DFT-r2SCAN gives Al7La (space group Fm-3m) a 450 nm reflectance of 78 %, a 550 nm reflectance of 73 %, a 633 nm reflectance of 70 % and a 650 nm reflectance of 70 %.